First-principles data

Crystal	Symmetry	Functional	Result
hexagonal RbAmO<sub>2</sub>(CO<sub>3</sub>)	P6<sub>3</sub>/mmc	r2SCAN shifted to the HSE06 gap	long-wavelength refractive index 1.78; high-frequency relative permittivity 3.17; 589 nm refractive index 1.87; static electronic birefringence 0.197; optical birefringence at 589 nm 0.165; direct absorption edge (α = 1 μm⁻¹) 2.53 eV
monoclinic CsKWS<sub>4</sub>	P2<sub>1</sub>/m	r2SCAN+rVV10 shifted to the HSE06 gap	long-wavelength refractive index 2.19; high-frequency relative permittivity 4.79; 589 nm refractive index 2.36; static electronic birefringence 0.046; optical birefringence at 589 nm 0.077; Abbe number (ν<sub>d</sub>) 7.5
rhombohedral CeIrH<sub>6</sub>	R-3m	r2SCAN shifted to the HSE06 gap	long-wavelength refractive index 2.26; high-frequency relative permittivity 5.10; 589 nm refractive index 2.31; static electronic birefringence 0.026; optical birefringence at 589 nm 0.031; Abbe number (ν<sub>d</sub>) 32
Cd2NiF6	P42/mnm	r2SCAN+U shifted to the HSE06 gap	long-wavelength refractive index 1.54; high-frequency relative permittivity 2.38; 589 nm refractive index 1.56; static electronic birefringence 0.028; optical birefringence at 589 nm 0.028; Abbe number (ν<sub>d</sub>) 60
tetragonal ordered SrTe<sub>0.2</sub>Se<sub>0.8</sub>	I4/m	r2SCAN+rVV10 shifted to the HSE06 gap	long-wavelength refractive index 2.21; high-frequency relative permittivity 4.88; 589 nm refractive index 2.33; static electronic birefringence 0.000; optical birefringence at 589 nm 0.000; Abbe number (ν<sub>d</sub>) 13
K2Ho2US6	C2/m	r2SCAN+rVV10 shifted to the HSE06 gap	long-wavelength refractive index 2.06; high-frequency relative permittivity 4.25; 589 nm refractive index 2.13; static electronic birefringence 0.155; optical birefringence at 589 nm 0.186; Abbe number (ν<sub>d</sub>) 19
orthorhombic SrCa<sub>2</sub>WN<sub>4</sub>	Pbca	r2SCAN shifted to the HSE06 gap	long-wavelength refractive index 2.26; high-frequency relative permittivity 5.11; 589 nm refractive index 2.36; static electronic birefringence 0.026; optical birefringence at 589 nm 0.030; Abbe number (ν<sub>d</sub>) 17
RbNpCl5	C2/c	r2SCAN+rVV10 shifted to the HSE06 gap	long-wavelength refractive index 1.75; high-frequency relative permittivity 3.06; 589 nm refractive index 1.78; static electronic birefringence 0.081; optical birefringence at 589 nm 0.092; Abbe number (ν<sub>d</sub>) 30
Cs2KRhH6	Fm-3m, No. 225	r2SCAN shifted to the HSE06 gap	long-wavelength refractive index 1.85; high-frequency relative permittivity 3.42; 589 nm refractive index 1.90; Abbe number (ν<sub>d</sub>) 25; direct absorption edge (α = 1 μm⁻¹) 4.66 eV; theoretical absorption onset energy minus bandgap 0.55 eV
LiPb2BiTe4	P2/m	r2SCAN+rVV10 shifted to the HSE06 gap	long-wavelength refractive index 5.09; high-frequency relative permittivity 25.9; 589 nm refractive index 4.40; static electronic birefringence 0.302; optical birefringence at 589 nm 0.859; direct absorption edge (α = 1 μm⁻¹) 0.82 eV
tetragonal KSbBr<sub>2</sub>F<sub>4</sub>	P4<sub>2</sub>/m	r2SCAN shifted to the HSE06 gap	long-wavelength refractive index 1.53; high-frequency relative permittivity 2.35; 589 nm refractive index 1.55; static electronic birefringence 0.091; optical birefringence at 589 nm 0.102; Abbe number (ν<sub>d</sub>) 37
Ag2Ni3(HPO4)(PO4)2	Ima2	r2SCAN+U shifted to the HSE06 gap	long-wavelength refractive index 1.80; high-frequency relative permittivity 3.22; 589 nm refractive index 1.82; static electronic birefringence 0.037; optical birefringence at 589 nm 0.040; Abbe number (ν<sub>d</sub>) 48
tetragonal Tl<sub>2</sub>NbOF<sub>5</sub>	I4mm	r2SCAN+rVV10 shifted to the HSE06 gap	long-wavelength refractive index 1.81; high-frequency relative permittivity 3.27; 589 nm refractive index 1.84; static electronic birefringence 0.065; optical birefringence at 589 nm 0.070; Abbe number (ν<sub>d</sub>) 34
orthorhombic AgPdSbSe<sub>3</sub>	P2<sub>1</sub>2<sub>1</sub>2<sub>1</sub>	r2SCAN+rVV10 shifted to the HSE06 gap	long-wavelength refractive index 3.99; high-frequency relative permittivity 15.9; 589 nm refractive index 4.41; static electronic birefringence 0.545; optical birefringence at 589 nm 1.441; direct absorption edge (α = 1 μm⁻¹) 1.22 eV
monoclinic LiFe<sub>4</sub>CrO<sub>8</sub>	C2/m	r2SCAN+U shifted to the HSE06 gap	long-wavelength refractive index 2.23; high-frequency relative permittivity 4.97; 589 nm refractive index 2.35; static electronic birefringence 0.098; optical birefringence at 589 nm 0.120; Abbe number (ν<sub>d</sub>) 12
C12H19Cl3O3Si2	P-1	r2SCAN+rVV10 shifted to the HSE06 gap	long-wavelength refractive index 1.70; high-frequency relative permittivity 2.87; 589 nm refractive index 1.73; static electronic birefringence 0.173; optical birefringence at 589 nm 0.195; Abbe number (ν<sub>d</sub>) 32
triclinic Sr<sub>17</sub>Ta<sub>10</sub>S<sub>42</sub>	P1	r2SCAN+rVV10 shifted to the HSE06 gap	long-wavelength refractive index 2.38; high-frequency relative permittivity 5.65; 589 nm refractive index 2.56; static electronic birefringence 0.034; optical birefringence at 589 nm 0.048; direct absorption edge (α = 1 μm⁻¹) 2.74 eV
monoclinic CaP<sub>7</sub>	P2<sub>1</sub>/c	r2SCAN shifted to the HSE06 gap	long-wavelength refractive index 3.18; high-frequency relative permittivity 10.1; 589 nm refractive index 3.92; static electronic birefringence 0.371; optical birefringence at 589 nm 0.795; direct absorption edge (α = 1 μm⁻¹) 1.98 eV
monoclinic Tl<sub>2</sub>TaBr<sub>2</sub>Cl<sub>4</sub>	C2/m	r2SCAN+rVV10 shifted to the HSE06 gap	long-wavelength refractive index 2.13; high-frequency relative permittivity 4.53; 589 nm refractive index 2.10; static electronic birefringence 0.018; optical birefringence at 589 nm 0.083; direct absorption edge (α = 1 μm⁻¹) 1.46 eV
monoclinic FrTl<sub>5</sub>F<sub>6</sub>	C2/m	r2SCAN shifted to the HSE06 gap	long-wavelength refractive index 1.92; high-frequency relative permittivity 3.69; 589 nm refractive index 1.99; static electronic birefringence 0.021; optical birefringence at 589 nm 0.024; Abbe number (ν<sub>d</sub>) 20
rhombohedral Cs<sub>4</sub>K<sub>3</sub>NaF<sub>8</sub>	R-3m	r2SCAN shifted to the HSE06 gap	long-wavelength refractive index 1.48; high-frequency relative permittivity 2.19; 589 nm refractive index 1.49; static electronic birefringence 0.007; optical birefringence at 589 nm 0.007; Abbe number (ν<sub>d</sub>) 80
orthorhombic iron diboride (FeB<sub>2</sub>)	Pnma	r2SCAN shifted to the HSE06 gap	long-wavelength refractive index 4.87; high-frequency relative permittivity 23.7; 589 nm refractive index 6.92; static electronic birefringence 0.391; optical birefringence at 589 nm 2.890; direct absorption edge (α = 1 μm⁻¹) 1.40 eV
BaSm2PtO5	P4/mbm	r2SCAN shifted to the HSE06 gap	long-wavelength refractive index 2.21; high-frequency relative permittivity 4.89; 589 nm refractive index 2.28; static electronic birefringence 0.040; optical birefringence at 589 nm 0.049; Abbe number (ν<sub>d</sub>) 26
triclinic C<sub>14</sub>H<sub>22</sub>N<sub>8</sub>O<sub>12</sub>	P-1	r2SCAN+rVV10 shifted to the HSE06 gap	long-wavelength refractive index 1.67; high-frequency relative permittivity 2.79; 589 nm refractive index 1.70; static electronic birefringence 0.258; optical birefringence at 589 nm 0.278; Abbe number (ν<sub>d</sub>) 35